manganese nickel gallium carbide (Mn2NiGaC) (space group P4/mmm) was studied in r²SCAN + SOC, where its magnetic anisotropy energy density equals 0.91 MJ/m³ and its E_MAE equals 0.17 meV per magnetic atom.
The (001) facet of indium aluminum nitride (InAl7N8) (space group Cm) (top layer Al2N, then N, from the bulk band edges) was studied in DFT (r2SCAN), where its surface ionization energy equals 6.27 eV.
Within r²SCAN+rVV10, thallium copper magnesium chloride (Tl2CuMgCl5) (space group Cmc21) is found to have an E_hull of 32 meV atom⁻¹, an energy of cohesion of 3.32 eV atom⁻¹, a D_calc of 4.99 g/cm^3 and a heat of formation with spin-orbit effects included of -1.372 eV atom⁻¹.
YMoF6 (space group R-3) was studied in hybrid DFT (HSE06), where its calculated band-gap energy equals 4.39 eV.